Compound; Space group; Functional; Remark; Result
tantalum niobium carbide TaNb2C3; R32, rhombohedral; AM05; -; "volume of the conventional unit cell (hexagonal axes, 18 atoms) 205.1 Å³; volume per atom 11.39 Å³"
SnZnSbP; Cc, monoclinic; r²SCAN+rVV10; -; cell volume V (16 atoms) 421.3 Å³
ZrTi2SSe5; P3m1; r²SCAN+D3(BJ); -; "unit cell volume (Z = 1) 203.2 Å³; volume per atom 22.57 Å³"
TiBiH; P4/nmm; r²SCAN+rVV10; -; "unit-cell volume 101.0 Å³; number of atoms in the cell 6"
manganese iron germanide Mn3Fe3Ge2; R-3m, rhombohedral; GGA-PBEsol; doubtful; "unit cell volume (hexagonal axes) 269.6 Å³; number of formula units Z 3"
L21 SnCo2V; -; GGA-PBEsol; -; "volume of the conventional unit cell 209.2 Å³; number of formula units Z 4"
Bi2RuTiO6; P4/mmm; GGA-PBEsol; -; "unit cell volume 120.2 Å³; number of atoms in the cell 10; volume per atom 12.02 Å³"
titanium tungsten molybdenum silicide TiWMo2Si8; I-4m2, tetragonal; PET-OMAD-S (machine-learned potential); -; "conventional cell volume 321.9 Å³; number of formula units Z 2"